First-principles data

Compound, Space group, Functional, Result
titanium(II) sulfide (TiS), "F-43m, no. 216", PET-OMat-S (machine-learned potential), cell volume V (Z = 4) 161.9 Å³; volume per atom 20.24 Å³
ZrTiNi2InSb, "Fdd2, no. 43", GGA-PBEsol, unit cell volume (48 atoms) 852.4 Å³